Computed values

Al6As5Sb (P3m1), -1.5% biaxial strain in the (0001) plane; r²SCAN; lowest zone-center optical phonon frequency (negative if imaginary): 42.26 cm⁻¹; Tr(κL)/3 at 300 K: 48.09 W/mK; phonon thermal conductivity κph in the plane normal to c at 300 K: 56.77 W/mK; κl,avg (300 K, no isotope scattering): 48.49 W/mK
Ca3AlO4F (No. 140); r²SCAN; lowest zone-center optical phonon frequency (negative if imaginary): 51.93 cm⁻¹; average high-frequency dielectric constant: 3.236; orientationally averaged refractive index in the long-wavelength limit: 1.799; refractive index difference ne − no: -0.006
Sn2Ge3 (C2/m); GGA-PBEsol (remark: metallic, and in good metals electrons carry most of the heat; the lattice part leaves out scattering by electrons, so may be too high); lowest zone-center optical phonon frequency (negative if imaginary): 46.51 cm⁻¹; Tr(κL)/3 at 300 K: 13.31 W/mK; κl,avg (300 K, no isotope scattering): 13.97 W/mK
BeCN2 (No. 119), +2% axial strain along [001] at fixed cross-section; r²SCAN; lowest zone-center optical phonon frequency (negative if imaginary): 360.3 cm⁻¹
BaCu2AlS4 (barium copper aluminum sulfide) (No. 121); GGA-PBEsol; lowest zone-center optical phonon frequency (negative if imaginary): 61.74 cm⁻¹
TeI3 (No. 8), in the TeBr3 lattice; rVV10; lowest zone-center optical phonon frequency (negative if imaginary): 35.91 cm⁻¹
Sc2YAl2N5 (scandium yttrium aluminum nitride) (No. 160), (0001) plane strained biaxially by +3%, remaining dimensions unchanged; PET-OMat-S+D3(BJ) (machine-learned potential); lowest zone-center optical phonon frequency (negative if imaginary): 104.5 cm⁻¹
PbMgO2 (lead magnesium oxide) (No. 62), external pressure of 8 GPa; r²SCAN; lowest zone-center optical phonon frequency (negative if imaginary): 51.66 cm⁻¹; average high-frequency dielectric constant: 5.845; orientationally averaged refractive index in the long-wavelength limit: 2.418
NbTe2 (niobium telluride) (No. 194); optB88-vdW (remark: doubtful: the pseudopotential, basis or grid may have caused an error); lowest zone-center optical phonon frequency (negative if imaginary): -25.69 cm⁻¹
YZrF6 (Fm-3m), on the lattice of ScZrF6; HSE06; lowest zone-center optical phonon frequency (negative if imaginary): -445.8 cm⁻¹
In2GaAl2P5 (indium gallium aluminum phosphide) (No. 160); GGA-PBEsol; lowest zone-center optical phonon frequency (negative if imaginary): 43.38 cm⁻¹
intermetallic BaAgGa3 (No. 107), (001) in-plane biaxial strain of +1.6%; r²SCAN; lowest zone-center optical phonon frequency (negative if imaginary): 62.02 cm⁻¹
PbZn2S3 (P3m1); MACE-MPA-0 (machine-learned potential); lowest zone-center optical phonon frequency (negative if imaginary): 21.66 cm⁻¹
La4Pd3O8 (lanthanum palladium oxide) (No. 139), (001) in-plane biaxial strain of -0.8%; GGA-PBEsol; lowest zone-center optical phonon frequency (negative if imaginary): 28.55 cm⁻¹
ScSi2 (P6/mmm); LDA; lowest zone-center optical phonon frequency (negative if imaginary): 135.4 cm⁻¹
L10 CoPt, uniaxially strained by -2.4% along [110]; MEAM (force field); lowest zone-center optical phonon frequency (negative if imaginary): 166.3 cm⁻¹
Ba2CaB2O6 (R-3m); r²SCAN; lowest zone-center optical phonon frequency (negative if imaginary): 41.94 cm⁻¹
intermetallic V4CrFe (No. 123), (001) plane strained biaxially by +2%, remaining dimensions unchanged; PET-OMAD-S (machine-learned potential); lowest zone-center optical phonon frequency (negative if imaginary): 105.1 cm⁻¹
zircon-type ZrSiO4, (110) plane strained biaxially by +4.5%, remaining dimensions unchanged; r²SCAN; lowest zone-center optical phonon frequency (negative if imaginary): 145.8 cm⁻¹; average high-frequency dielectric constant: 3.989; orientationally averaged refractive index in the long-wavelength limit: 1.997; vs measured: unstrained ZrSiO4 (zircon, I41/amd): electronic permittivity = 3.84 (above 10^12 Hz), refractive index = 1.92 (at 589 nm, 293 K)
intermetallic Sc3Ru2Pt (No. 123); SevenNet-0 (machine-learned potential); lowest zone-center optical phonon frequency (negative if imaginary): 57.70 cm⁻¹
intermetallic Ag5In (No. 189); GGA-PBEsol; lowest zone-center optical phonon frequency (negative if imaginary): 69.83 cm⁻¹
intermetallic Mo2IrZn (No. 123); r²SCAN; lowest zone-center optical phonon frequency (negative if imaginary): 94.32 cm⁻¹
A15 V3Ir (No. 223), under +0.75% shear between [001] and [110]; r²SCAN; lowest zone-center optical phonon frequency (negative if imaginary): 138.3 cm⁻¹
Mg4ZnS2Se3 (Imm2), -0.75% biaxial strain in the (001) plane; GGA-PBEsol; lowest zone-center optical phonon frequency (negative if imaginary): 46.63 cm⁻¹; average high-frequency dielectric constant: 4.922; orientationally averaged refractive index in the long-wavelength limit: 2.219
SrMoF6 (strontium molybdenum fluoride) (No. 149); PBEsol+U; lowest zone-center optical phonon frequency (negative if imaginary): 55.92 cm⁻¹
MgPbTi2O6 (magnesium lead titanium oxide) (No. 25); GGA-PBEsol; lowest zone-center optical phonon frequency (negative if imaginary): 72.73 cm⁻¹
intermetallic Hf2V3Mo2 (No. 166); GGA-PBEsol; lowest zone-center optical phonon frequency (negative if imaginary): 77.58 cm⁻¹
CaBi2ZrO6 (calcium bismuth zirconium oxide) (No. 146), external pressure of 3 GPa; r2SCAN+D3(BJ); lowest zone-center optical phonon frequency (negative if imaginary): 79.87 cm⁻¹; average high-frequency dielectric constant: 5.304; orientationally averaged refractive index in the long-wavelength limit: 2.303; refractive index difference ne − no: -0.077
ordered AgTe0.5S0.5 (No. 36); r²SCAN; lowest zone-center optical phonon frequency (negative if imaginary): 22.43 cm⁻¹
Al6N5As (No. 157); PET-OMat-S (machine-learned potential); lowest zone-center optical phonon frequency (negative if imaginary): 167.4 cm⁻¹; Tr(κL)/3 at 300 K: 35.10 W/mK; phonon thermal conductivity κph in the plane normal to c at 300 K: 32.25 W/mK; κph ∥ c at 300 K: 40.81 W/mK; κl,avg (300 K, no isotope scattering): 35.11 W/mK
intermetallic ScPt2Hg (No. 123); PET-MAD-S 1.6 (machine-learned potential); lowest zone-center optical phonon frequency (negative if imaginary): 79.19 cm⁻¹
MgHgSn2P4 (magnesium mercury tin phosphide) (No. 82), uniaxially strained by -0.8% along [001]; MACE-MPA-0 (machine-learned potential); lowest zone-center optical phonon frequency (negative if imaginary): 43.37 cm⁻¹